InGe2NbO8 (space group I-4m2) / r²SCAN / highest electromechanical coupling k² in the thickness-shear mode: 9.5 % / largest thin-film piezoelectric coefficient e<sub>31</sub>,f: 1.48 C/m2 / highest figure of merit for piezoelectric energy harvesting: 14.3 GPa
Cu(111)/SiC<sub>2</sub>N<sub>4</sub>(111) junction / r2SCAN+rVV10 / d<sub>min</sub> (film–substrate): 2.00 Å
Hf2Pb (space group I4/mmm) / vdW-DF3-opt1 / calculated energy band gap: 0.00 eV
Ba<sub>2</sub>LaBiO<sub>6</sub> (space group Fm-3m, no. 225) / r2SCAN+SOC / spin splitting of the valence band: 0.00 meV / valence-band linear Rashba/Dresselhaus spin-splitting coefficient: 0.00 eV Å / conduction-electron spin splitting: 0.00 meV / spin-splitting coefficient α for conduction electrons: 0.00 eV Å
Co4MnO5 (space group Imm2) / r2SCAN+U / max. atomic moment: 3.93 μ_B / magnetisation μ<sub>0M</sub>: 0.00 T / energy of the lowest non-ferromagnetic order relative to the ferromagnetic state: -115 meV per magnetic atom
Cd<sub>4</sub>Te<sub>6</sub>O<sub>13</sub>Cl<sub>6</sub> (space group P-1, no. 2), (101) face / r2SCAN+rVV10 / specific surface energy: 0.57 J m-2
Mn<sub>5</sub>Ge<sub>3</sub> (space group P6<sub>3</sub>/mcm, no. 193) / r²SCAN / √⟨u_c²⟩ of Mn at 298 K: 0.085 Å / rms vibrational amplitude of manganese in a direction perpendicular to c at 298 K: 0.080 Å / √⟨u_c²⟩ of Ge at 298 K: 0.084 Å / rms vibrational amplitude of germanium in a direction perpendicular to c at 298 K: 0.069 Å
K<sub>2</sub>MgZrS<sub>4</sub> (space group P2/m, no. 10) / GGA-PBEsol (remark: doubtful) / static k value: 22.2
LiZnAs (space group P6<sub>3</sub>/mmc, no. 194) / GGA-PBEsol / mean atomic volume: 17.7 Å³/atom
MnCo<sub>2</sub>Se<sub>6</sub> (space group C2/m, no. 12) / rVV10 / formation energy: -0.32 eV/atom
CoAl(110)/Te<sub>2</sub>SO<sub>7</sub>(110) junction, lattice match 2 / r2SCAN+rVV10 / d<sub>min</sub> (film–substrate): 1.74 Å / dipole-induced potential shift at the interface: -0.730 eV
ZrNi<sub>5</sub> (space group C2/m, no. 12) / r²SCAN / mean atomic volume: 12.1 Å³/atom
Zn<sub>2</sub>NiSi (space group P6<sub>3</sub>/mmc, no. 194) / r2SCAN+rVV10 / mean atomic volume: 13.0 Å³/atom
Sr<sub>2</sub>Ca<sub>6</sub>Au (space group Fm-3m, no. 225) / r²SCAN / bare conduction-electron plasma energy E<sub>p</sub>: 3.20 eV / lowest plasmon excitation energy: 4.07 eV / photon-energy span of the clear window above the plasmon: 0.04 eV / −ε′/ε″ (633 nm): 1.4 / solar absorptance of an opaque sample: 31 % / luminous transmittance of a 10 nm thick film: 58 %
ZnIn2Se4 (space group I-4), at 600 K / r2SCAN+rVV10 / κ<sub>L</sub> ∥ a (within one 100 nm grain): 1.6 W/m·K / single-grain lattice thermal conductivity κ<sub>l</sub> (b axis, 100 nm grain): 1.6 W/m·K / intragranular κ<sub>lat</sub> along the c axis (grain size 100 nm): 1.6 W/m·K
Ba<sub>3</sub>MgSn<sub>3</sub> (space group C2/m, no. 12) / r²SCAN (remark: metallic, and in good metals electrons carry most of the heat) / K/G: 1.52 / longitudinal wave velocity: 3.41 km/s / shear wave velocity: 2.02 km/s / v<sub>m</sub>: 2.23 km/s / θ<sub>Debye</sub>: 200 K / minimum lattice thermal conductivity: 0.37 W/m·K
Mg<sub>2</sub>BrCl<sub>3</sub> (space group R-3m, no. 166), point defect H<sub>i</sub> / DD-RSH-CAM / charge-state transition level (1+/0) referenced to the VBM: 4.91 eV / donor ionization energy (1+/0): 3.51 eV / acceptor ionization energy (0/1−): 5.12 eV / charge-state transition level (0/1−) under the CBM: 3.30 eV
Cr<sub>2</sub>PtB<sub>2</sub> (space group Immm, no. 71) / DFT-LDA (remark: not the ground state; doubtful) / mean density of states in a window of roughly ±0.2 eV centred on E<sub>F</sub>: 0.768 states/eV per atom
Pd<sub>2</sub>InO<sub>4</sub> (space group C2/c, no. 15), point defect Zn<sub>In</sub>, on 1 of 4 sublattice sites / r²SCAN / a: 7.893 Å / unit cell dimension b: 10.11 Å / c: 5.581 Å / average of the 8 shortest interatomic distances from the doping site: 2.308 Å / atomic volume change ΔΩ/Ω<sub>0</sub>: -0.714 %
Fe<sub>2</sub>Ni<sub>12</sub>AlGa (space group I4/mmm, no. 139) / MACE-MPA-0 (machine-learned potential) / aggregate shear-wave velocity V<sub>S</sub>: 3.285 km/s / elastic Debye temperature θ<sub>D</sub>: 487.1 K
AgCuBi (space group I4/mmm, no. 139), under uniaxial strain of +1.2% in the [100] direction / r²SCAN / c: 12.91 Å / volumetric mass density: 10.39 g/cm³ / average nearest-neighbor distance ⟨d<sub>NN</sub>⟩: 2.732 Å / min. Ag–1NN distance: 2.658 Å / longest center-to-vertex distance in the Ag coordination polyhedron: 3.111 Å / avg. transverse strain ε<sub>T</sub>: -0.366 %
CrB-type LaGa (space group Cmcm, no. 63) / r²SCAN / lanthanum site moment: 0.03 μ_B
Sr<sub>3</sub>ScP<sub>3</sub> (space group Pnma, no. 62) / r2SCAN+rVV10 / electron effective mass m*: 1.30 mₑ
NaCr<sub>3</sub>V<sub>2</sub>Se<sub>8</sub> (space group C2/m, no. 12) / r²SCAN / opposite-spin valence band edge below the VBM: 0.28 eV / opposite-spin conduction band edge above the CBM: 0.62 eV